DFT results

[r²SCAN+rVV10] RuWO6 (P2): cell volume = 575.5 Å³, number of atoms in the cell = 48
[PBEsol] Ti2HfCN2 (Imm2): cell volume = 123.5 Å³, number of formula units Z = 2, volume per atom = 10.29 Å³
[OFR2] TiW2CrN2 (P4mm): cell volume = 66.23 Å³, number of formula units Z = 1
[r²SCAN] Mg2InVN4 (Pmn2_1): cell volume = 205.1 Å³, number of formula units Z = 2, volume per atom = 12.82 Å³
[r²SCAN] Ta8O (I4/mmm): cell volume = 301.7 Å³, number of formula units Z = 2
[PET-OMat-S (machine-learned potential)] Sc2GaAlN4 (C2/m): cell volume = 165.1 Å³, number of formula units Z = 2, volume per atom = 10.32 Å³
[r²SCAN] LiTi2N3 (Immm): cell volume = 111.5 Å³, number of formula units Z = 2, volume per atom = 9.290 Å³
[rev-vdW-DF2] AuTi3Cl5 (Cm): cell volume (18 atoms) = 339.8 Å³